1. CuSr₈N₂ (C2/m, no. 12): r2SCAN+rVV10 elastic tensor component C11 18.3 GPa, elastic tensor component C12 13.2 GPa, elastic tensor component C13 7.0 GPa, elastic tensor component C22 13.7 GPa, elastic tensor component C23 9.5 GPa, elastic tensor component C33 16.3 GPa